ScCoNiSi2 [I-4m2] / DFT-r2SCAN / bulk modulus B0: 155 GPa
non-crystalline Al2O3-SiO2-MgO (39.9 mol% Al2O3 and 9.8 mol% MgO, balance SiO2) / r2SCAN+rVV10 (remark: a learned potential made the glass; this method failed its lab check; its conductivities tend to be low) / kAF (T = 100 K): 0.495 W/mK / kAF (T = 150 K): 0.741 W/mK / kAF (T = 200 K): 0.920 W/mK / kAF (T = 250 K): 1.05 W/mK / kAF (T = 400 K): 1.27 W/mK / kAF (T = 500 K): 1.35 W/mK
Co2ZnSi [P4/mmm] / PBEsol+DMFT at 600 K with a fixed double counting, paramagnetic / Eg (DMFT, paramagnetic): 0.0 eV / m*/m_band (DMFT): 1.50 / Sommerfeld coefficient γ per formula unit from DMFT: 8.6 mJ/(mol K²) / maximum instantaneous local moment along a single axis (DMFT): 1.32 μB / long-lived local magnetic moment (DMFT): 0.20 μB
LaNiRuB2(103) slab [I-4m2], outermost layer Ru, subsurface LaB2 / DFT-r2SCAN / workfunction: 3.75 eV
In4N3P [Cm], (001) plane strained biaxially by +1.6% / DFT-PBEsol / average volume per atom: 17.9 Å³/atom
Hg2Zn2OF6 [Fd-3m] / DFT-r2SCAN / r2SCAN band gap before spin-orbit correction: 1.33 eV
Cu6TiMoSe8 [P-42m] / DFT-r2SCAN / plasma energy ħω_p: 0.46 eV / √⟨v_F²⟩: 1.32 ×10⁵ m/s / product of resistivity and mean free path: 339 ×10⁻¹⁶ Ω m² / smallest intraband plasma frequency: 0.09 eV / maximum plasma frequency: 0.56 eV / electrical resistivity times electron mean free path (ρ·λ) for transport along the best axis: 232 ×10⁻¹⁶ Ω m²
Eu2CuZn [R3m] / r2SCAN+D3(BJ) / density of states within about 0.2 eV of the Fermi energy: 0.976 states/eV per atom / Fermi-surface average of vF: 2.726 10⁵ m/s / spin polarization P close to the Fermi level: 48.97 % / VRH shear modulus G: 5.22 GPa / polycrystalline Young's modulus (Hill): 14.70 GPa / elastic modulus C11: 50.33 GPa
YMnGa4 [Pmma] / DFT-r2SCAN / DOS at EF: 0.35 per eV per atom
LiReO4 [P4_2/mnm] / DFT-HSE06 / calculated electronic band gap: 5.94 eV
Rb2GeBr3Cl2I [Cm], ordered Cm structure with 60% unlike-atom pairs / optB88-vdW / reflectance at 589 nm: 11.83 % / real part of the complex refractive index at 589 nm: 1.972 / k (589 nm): 0.338 / real part of the complex refractive index at 193 nm: 2.272 / k (193 nm): 1.036
BaBi2SnS6 [P2_1/m] / DFT-r2SCAN / E_form: -0.83 eV/atom